Simulation summary

r²SCAN+rVV10 gives amorphous Al₂O₃/Y₂O₃/B₂O₃-doped SiO₂ (7.9 mol% Al₂O₃, 7.9 mol% Y₂O₃ and 5.5 mol% B₂O₃) (remark: a learned potential made the glass) a Cahill-Pohl minimum thermal conductivity at 300 K of 0.99 W/(m K), a Cahill-Pohl minimum thermal conductivity at high temperature of 1.1 W/(m K), a longitudinal speed of sound of 5.41 km/s and a transverse speed of sound of 3.10 km/s.
r²SCAN+rVV10 predicts that Cl6 K3 Sc1 in P2₁/c has an energy above hull of 0.0 meV/atom, a cohesive energy of 3.92 eV/atom and a density of 2.28 g/cm³.
GGA-PBEsol predicts that Bi1 Sc4 Se3 in Fmmm has a volume of 21.4 Å³/atom.
r²SCAN+D3(BJ) predicts that Xe in Im3̄m has an electron effective mass of 0.41 m_e.
HSE gives Cu in an interstitial position (Cuᵢ) in amorphous Ge₀.₃₃₃₃O₀.₆₆₆₇ (average over sites) (remark: this method missed its lab check; a learned potential made the glass; often inside a band) a vertical level above valence band (charge +1 to +2) of 0.16 eV and a vertical level below conduction band (charge +1 to +2) of 5.00 eV.
r²SCAN predicts that Cu1 Rh1 Ti4 in P4/mmm has a states at the Fermi level of 0.47 per eV per atom.
r²SCAN gives Zr3As2P in Immm a nearest neighbours (Zr–P) of 2.59 Å and a nearest neighbours (Zr–As) of 2.70 Å.
r²SCAN+rVV10 gives Cs3Th2PuSe6 in C2/m a states at Fermi level with spin-orbit coupling of 0.53 per eV per atom.